Calculated properties

With r²SCAN+U+rVV10, we obtain for V2O5 (vanadium pentoxide) (Cm) a mass density of 3.85 g/cc. When V2O5 (α, Pmmn) is measured, the density is 3.4 g/cm³.